Simulation summary

At the r2SCAN level, MgPd2Al5 (Immm) shows a 4d orbital population per Pd atom (occupied states) of 9.4, a barycentre of the filled part of the Pd 4d band referenced to the Fermi energy of -4.38 eV, a 3p orbital population per Al atom (occupied states) of 2.3 and a barycentre of the filled part of the Al 3p band referenced to the Fermi energy of -3.82 eV.
According to r2SCAN, trirutile-type Al2TeO6 has a 3p orbital population per Al atom (occupied states) of 0.7, an occupied Al 3p band center relative to the valence band maximum of -4.66 eV, a 5s orbital population per Te atom (occupied states) of 0.7, an occupied Te 5s band center relative to the valence band maximum of -10.42 eV, a 5p orbital population per Te atom (occupied states) of 1.3 and an occupied Te 5p band center relative to the valence band maximum of -6.26 eV.
At the r2SCAN+U level, Ag2Ni(BO3)2 (#12) shows a 4d orbital population per Ag atom (occupied states) of 9.7, an occupied Ag 4d band center relative to the valence band maximum of -2.05 eV, a 3d orbital population per Ni atom (occupied states) of 8.1, an occupied Ni 3d band center relative to the valence band maximum of -2.72 eV, a 2p orbital population per B atom (occupied states) of 1.0 and an occupied B 2p band center relative to the valence band maximum of -5.01 eV.
According to r2SCAN, Na2Ca2F7 (P-4m2) has a 2p orbital population per F atom (occupied states) of 5.7 and an occupied F 2p band center relative to the valence band maximum of -1.34 eV.
At the r2SCAN level, La2Pd6AlB (#166) shows a 3p orbital population per Al atom (occupied states) of 2.2, a barycentre of the filled part of the Al 3p band referenced to the Fermi energy of -2.78 eV, a 2p orbital population per B atom (occupied states) of 2.5 and a barycentre of the filled part of the B 2p band referenced to the Fermi energy of -4.46 eV.
According to r2SCAN, LaAuSn2 (#71) has a 5d orbital population per La atom (occupied states) of 2.2, a barycentre of the filled part of the La 5d band referenced to the Fermi energy of -2.58 eV, a 4f orbital population per La atom (occupied states) of 0.2, a barycentre of the filled part of the La 4f band referenced to the Fermi energy of -1.66 eV, a 5d orbital population per Au atom (occupied states) of 9.6 and a barycentre of the filled part of the Au 5d band referenced to the Fermi energy of -5.55 eV.
According to r2SCAN, La3Pd4Sn7 (C2/m) has a 5d orbital population per La atom (occupied states) of 2.2, a barycentre of the filled part of the La 5d band referenced to the Fermi energy of -2.49 eV, a 4f orbital population per La atom (occupied states) of 0.2, a barycentre of the filled part of the La 4f band referenced to the Fermi energy of -1.63 eV, a 4d orbital population per Pd atom (occupied states) of 9.3 and a barycentre of the filled part of the Pd 4d band referenced to the Fermi energy of -3.40 eV.
According to r2SCAN, Li2HgGeF8 (#12) has a 5d orbital population per Hg atom (occupied states) of 9.8, an occupied Hg 5d band center relative to the valence band maximum of -3.91 eV, a 4s orbital population per Ge atom (occupied states) of 0.5, an occupied Ge 4s band center relative to the valence band maximum of -7.84 eV, a 4p orbital population per Ge atom (occupied states) of 0.7 and an occupied Ge 4p band center relative to the valence band maximum of -5.09 eV.
According to r2SCAN+rVV10, CClF3 (#36) has a 2p orbital population per C atom (occupied states) of 1.2, an occupied C 2p band center relative to the valence band maximum of -7.22 eV, a 3p orbital population per Cl atom (occupied states) of 5.1, an occupied Cl 3p band center relative to the valence band maximum of -0.82 eV, a 2p orbital population per F atom (occupied states) of 5.3 and an occupied F 2p band center relative to the valence band maximum of -4.30 eV.
At the r2SCAN level, Ca2Rh3Cu (#166) shows a 4d orbital population per Rh atom (occupied states) of 8.6, a barycentre of the filled part of the Rh 4d band referenced to the Fermi energy of -2.24 eV, a 3d orbital population per Cu atom (occupied states) of 9.7 and a barycentre of the filled part of the Cu 3d band referenced to the Fermi energy of -3.01 eV.
At the r2SCAN+rVV10 level, C10H16ClN3O3 (#2) shows a 2p orbital population per N atom (occupied states) of 2.8, an occupied N 2p band center relative to the valence band maximum of -6.89 eV, a 3p orbital population per Cl atom (occupied states) of 5.7 and an occupied Cl 3p band center relative to the valence band maximum of -1.60 eV.
At the r2SCAN level, K3SbO3 (#198) shows a 3p orbital population per K atom (occupied states) of 6.0, an occupied K 3p band center relative to the valence band maximum of -12.64 eV, a 5s orbital population per Sb atom (occupied states) of 1.2, an occupied Sb 5s band center relative to the valence band maximum of -6.18 eV, a 5p orbital population per Sb atom (occupied states) of 1.8 and an occupied Sb 5p band center relative to the valence band maximum of -2.63 eV.
At the r2SCAN level, MgIn5 (#12) shows a 5s orbital population per In atom (occupied states) of 1.3, a barycentre of the filled part of the In 5s band referenced to the Fermi energy of -4.68 eV, a 5p orbital population per In atom (occupied states) of 1.9 and a barycentre of the filled part of the In 5p band referenced to the Fermi energy of -3.51 eV.
At the r2SCAN level, MnNi12Ga3 (P4/mmm) shows a 3d orbital population per Mn atom (occupied states) of 5.7, a barycentre of the filled part of the Mn 3d band referenced to the Fermi energy of -2.59 eV, a 3d orbital population per Ni atom (occupied states) of 8.8, a barycentre of the filled part of the Ni 3d band referenced to the Fermi energy of -2.02 eV, a 4s orbital population per Ga atom (occupied states) of 1.3 and a barycentre of the filled part of the Ga 4s band referenced to the Fermi energy of -7.49 eV.
At the r2SCAN level, Ba3Pt2Sn3 (#63) shows a 5p orbital population per Sn atom (occupied states) of 3.3 and a barycentre of the filled part of the Sn 5p band referenced to the Fermi energy of -2.22 eV.
According to r2SCAN+rVV10, C14H12BNO8 (#2) has a 2p orbital population per C atom (occupied states) of 2.6, an occupied C 2p band center relative to the valence band maximum of -4.51 eV, a 1s orbital population per H atom (occupied states) of 0.6, an occupied H 1s band center relative to the valence band maximum of -5.97 eV, a 2p orbital population per B atom (occupied states) of 1.3 and an occupied B 2p band center relative to the valence band maximum of -4.19 eV.
According to r2SCAN, LaFe4Si4 (#87) has a 3p orbital population per Si atom (occupied states) of 2.9 and a barycentre of the filled part of the Si 3p band referenced to the Fermi energy of -4.01 eV.
At the r2SCAN+rVV10 level, K2PbBr4 (#65) shows a 3p orbital population per K atom (occupied states) of 6.0, an occupied K 3p band center relative to the valence band maximum of -12.10 eV, a 6s orbital population per Pb atom (occupied states) of 2.0, an occupied Pb 6s band center relative to the valence band maximum of -6.20 eV, a 6p orbital population per Pb atom (occupied states) of 1.4 and a 4p orbital population per Br atom (occupied states) of 5.6.
At the r2SCAN level, 6H-perovskite Ba3LuIr2O9 shows a 5d orbital population per Ir atom (occupied states) of 6.5, a barycentre of the filled part of the Ir 5d band referenced to the Fermi energy of -4.28 eV, a 2p orbital population per O atom (occupied states) of 5.0 and a barycentre of the filled part of the O 2p band referenced to the Fermi energy of -3.62 eV.
According to r2SCAN, TiNiRuGa (#216) has a 4s orbital population per Ga atom (occupied states) of 1.2, a barycentre of the filled part of the Ga 4s band referenced to the Fermi energy of -7.87 eV, a 4p orbital population per Ga atom (occupied states) of 2.5 and a barycentre of the filled part of the Ga 4p band referenced to the Fermi energy of -3.96 eV.
According to r2SCAN+rVV10, K4Y3ThS8 (#166) has a 3p orbital population per K atom (occupied states) of 6.0, a barycentre of the filled part of the K 3p band referenced to the Fermi energy of -15.54 eV, a 4d orbital population per Y atom (occupied states) of 1.8, a 6d orbital population per Th atom (occupied states) of 2.4, a 5f orbital population per Th atom (occupied states) of 0.6 and a barycentre of the filled part of the Th 5f band referenced to the Fermi energy of -3.91 eV.
At the r2SCAN level, Rh2PtInB (P4/mmm) shows a 5p orbital population per In atom (occupied states) of 1.9, a barycentre of the filled part of the In 5p band referenced to the Fermi energy of -4.04 eV, a 2p orbital population per B atom (occupied states) of 2.4 and a barycentre of the filled part of the B 2p band referenced to the Fermi energy of -5.37 eV.
According to r2SCAN+U, LiSrWF8 (I-4) has a 5d orbital population per W atom (occupied states) of 2.9, an occupied W 5d band center relative to the valence band maximum of -5.21 eV, a 2p orbital population per F atom (occupied states) of 5.6 and an occupied F 2p band center relative to the valence band maximum of -4.16 eV.
At the r2SCAN level, IrPt2Zn4 (#65) shows a 5d orbital population per Ir atom (occupied states) of 8.6, a barycentre of the filled part of the Ir 5d band referenced to the Fermi energy of -2.15 eV, a 5d orbital population per Pt atom (occupied states) of 9.3, a barycentre of the filled part of the Pt 5d band referenced to the Fermi energy of -3.67 eV, a 3d orbital population per Zn atom (occupied states) of 10 and a barycentre of the filled part of the Zn 3d band referenced to the Fermi energy of -7.26 eV.